Computed values

Q: What does r2SCAN+rVV10 give for La₆GeBi₂Te₃ (C2/m, monoclinic)?
A: The unit-cell volume (24 atoms) is 822.0 Å³.

Task: estimate the PET-OMat-S (machine-learned potential) result for GaInO₃ II.
Answer: unit-cell volume 120.1 Å³ and number of atoms in the cell 10

Task: estimate the r2SCAN+U result for Na2FeRhO4 (P2/m).
Answer: cell volume 85.20 Å³, number of formula units Z 1 and volume per atom 10.65 Å³

Task: estimate the DFT (r2SCAN) result for Fe2PdPt (P4/mmm).
Answer: unit cell volume (Z = 1) 55.24 Å³

Q: What does revTPSS give for fcc gold?
A: The unit-cell volume (4 atoms) is 68.04 Å³ and the volume per atom is 17.01 Å³.

Q: What does PET-MAD-S 1.6 (machine-learned potential) give for rocksalt silver fluoride (Fm3̄m, cubic)?
A: The unit cell volume (8 atoms) is 119.4 Å³ and the volume per atom is 14.92 Å³.

Task: estimate the MS0 result for BiFeTe (P2₁/c, monoclinic).
Answer: volume of the conventional unit cell 255.0 Å³ and number of formula units Z 4

Task: estimate the DFT (r2SCAN) result for Ti₄MnSe₈ (F4̄3m, cubic).
Answer: conventional cell volume 1182 Å³ and number of formula units Z 4

Q: What does SevenNet-l3i5 (machine-learned potential) give for Cr₂SbTe₆ (P3̄1m, trigonal) (remark: doubtful: it relaxed to a cell whose proportions differ from the given one's by over 8%)?
A: The unit cell volume (Z = 1) is 260.6 Å³.

Q: What does PET-OMat-S+D3(BJ) (machine-learned potential) give for Cd₂AsI (R3m, rhombohedral)?
A: The volume of the unit cell (hexagonal axes) is 396.5 Å³ and the number of atoms in the cell is 12.

Task: estimate the DFT (PBEsol) result for Al₂Sc₃N₅ (C2/m, monoclinic).
Answer: unit-cell volume (20 atoms) 201.6 Å³

Task: estimate the DFT (r2SCAN) result for YMg2Sn2 (Cmcm).
Answer: unit cell volume 489.2 Å³ and number of atoms in the cell 20